First-principles data

Compound, Symmetry, Functional, Result
tetragonal ZrCo4B4, P4_2/n, r2SCAN meta-GGA, unit cell volume 165.8 Å³; number of atoms in the cell 18; volume per atom 9.210 Å³
monoclinic KB2F7, C2, DFT (PBE), cell volume 398.0 Å³; number of formula units Z 2
orthorhombic CsYCdSe3, Cmcm, PET-OMat-S+D3(BJ) (machine-learned potential), conventional cell volume 742.3 Å³; number of formula units Z 4
orthorhombic Li2GaAlO4, Pmn2_1, PET-OMat-S (machine-learned potential), unit cell volume 170.3 Å³; number of formula units Z 2